With r2SCAN+rVV10, we obtain for ScRh₃(100) on top of RbTmS₂(10-11) (remark: this method failed a lab check: work of separation) a work of separation of 1.75 J/m².
With r2SCAN+rVV10, we obtain for Hf(0001) on top of rhombohedral Al₂O₃(0001) (remark: this method failed a lab check: work of separation) a work of separation of 1.73 J/m².
With r2SCAN+rVV10 shifted to the HSE06 gap, we obtain for Rb3BrF2 (space group Immm) a refractive index at long wavelengths of 1.52, an electronic permittivity of 2.30, a refractive index at 589 nm of 1.53, a birefringence at long wavelengths of 0.008, a birefringence at 589 nm of 0.009 and a Abbe number of 51.
Calculations on rock salt manganese monoxide (double counting: following, bands: pbesol, kelvin: 600) with PBEsol+DMFT at 600 K, paramagnetic yield a gap of the paramagnet by DMFT of 3.0 eV, a paramagnet's largest lasting local moment along one axis by DMFT of 4.84 μB and a largest instantaneous local moment along one axis by DMFT of 4.86 μB. In the lab, MnO (Fm-3m) shows a band gap of 3.7 eV.
With r2SCAN with HSE06 band edges, we obtain for Cu at an interstitial site in α-AgI₃O₈ a unpaired electrons (charge +2) of 1, a unpaired electrons (charge +1) of 0.00 and a unpaired electrons (charge -1) of 0.00.
Calculations on ZnZr₂C (space group R-3m, no. 166) with r²SCAN yield an interband ε2 (0.5 eV) of 20, an interband ε2 (0.75 eV) of 27, an interband ε2 (1 eV) of 26, an interband ε2 (1.25 eV) of 30, an interband ε2 (1.5 eV) of 22 and an interband ε2 (2 eV) of 13.
With r²SCAN, we obtain for Ga₂Pt₂ScLa (space group P-3m1, no. 164) a resistivity times mean free path along worst axis of 15.9 ×10⁻¹⁶ Ω m².
Calculations on the Te self-interstitial in BaGeTeO₆ (space group P312, no. 149) (in the growth environment that most promotes this defect) with r2SCAN with HSE06 band edges yield a formation energy with Fermi level at valence band top (charge +4) of -4.99 eV, a formation energy with Fermi level at valence band top (charge +3) of -3.35 eV, a formation energy with Fermi level at valence band top (charge +2) of -1.33 eV, a formation energy with Fermi level at valence band top (charge +1) of 1.11 eV and a formation energy with Fermi level at valence band top (charge 0) of 4.38 eV.
Calculations on Fe₄CrV₃Ta₄ (space group P2/m, no. 10) with PET-OMat-S (machine-learned potential) (remark: without LO-TO splitting) yield a highest zone-center phonon frequency of 369 cm⁻¹.
Calculations on AlCoNb (space group Pnma, no. 62) with r²SCAN yield a volume of 14.2 Å³ per atom.
Calculations on ScAsTe₃ (space group R3m, no. 160) (temperature: 300) with Boltzmann equation in PET-MAD, on a structure that the potential relaxed and DFT didn't yield a mean lattice thermal conductivity at 300 K by the Boltzmann equation in a learned potential of 1.86 W/(m K), a lattice thermal conductivity in its best direction at 300 K by the Boltzmann equation in a learned potential of 2.49 W/(m K), a lattice thermal conductivity in its worst direction at 300 K by the Boltzmann equation in a learned potential of 0.59 W/(m K), a ratio of the best direction's lattice thermal conductivity to the worst's at 300 K by the Boltzmann equation in a learned potential of 4.22, a mean lattice thermal conductivity with one isotope of each element at 300 K by the Boltzmann equation in a learned potential of 1.87 W/(m K) and a mean width of the phonons, as a share of their frequency, at 300 K by the Boltzmann equation in a learned potential of 3.25 %.
With r²SCAN, we obtain for potassium cuprate(III) (space group Cmcm, no. 63) (at 300 kelvin) a frequency below which heat is carried in 100 nm grains (50%) of 158 cm-1 and a frequency below which heat is carried in 100 nm grains (90%) of 346 cm-1.